Crystal	Symmetry	Method	Total spin moment [μB/formula unit]
rhombohedral RbRhSe₂	R-3m, no. 166	r2SCAN+rVV10	0.00